Calculated properties

Compound, Space group, Method, Remark, Result
GdZn12, I4/mmm, r2SCAN meta-GGA, -, unit cell volume (Z = 2) 394.4 Å³; volume per atom 15.17 Å³
LiCoScF6, P312, r²SCAN+U, -, unit cell volume 100.9 Å³; number of atoms in the cell 9
Al1 Ga1 S2, "Cm, #8", rVV10, -, unit cell volume 538.3 Å³; number of formula units Z 6
Bi1 I1 Se1, "P21/m, #11", r²SCAN+D3(BJ), -, unit cell volume 216.4 Å³; number of atoms in the cell 6
BaGeO3, P63/mmc, rigid-ion Morse (force field), -, unit cell volume 146.5 Å³; number of formula units Z 2; volume per atom 14.65 Å³
Al3 N1 Sb2, "P3m1, #156", MACE-MPA-0 (machine-learned potential), doubtful: it relaxed to a cell whose proportions differ from the given one's by over 8%, unit cell volume (6 atoms) 130.0 Å³
ordered Hf0.5Ti0.5S2, "P3m1, #156", r²SCAN+rVV10, -, unit cell volume (6 atoms) 126.8 Å³; volume per atom 21.13 Å³
Ge3 O8 Sn1, "C2/m, #12", rigid-ion Morse (force field), -, unit cell volume 240.0 Å³; number of formula units Z 2